Simulation summary

- CuF6LiSr in P312, No. 149: r2SCAN shifted to the HSE06 gap static refractive index n(0) 1.54, electronic contribution to the dielectric constant 2.36, 589 nm refractive index 1.57, birefringence Δn at long wavelengths 0.006, birefringence at 589 nm 0.008, Vd 26